Calculated properties

| formula | space group | functional | result |
|---|---|---|---|
| bcc cobalt | - | GGA-PBE | unit cell volume (2 atoms) 22.10 Å³; volume per atom 11.05 Å³ |
| SnMgCSe | C2 | MACE-MPA-0 (machine-learned potential) | unit cell volume (16 atoms) 330.1 Å³ |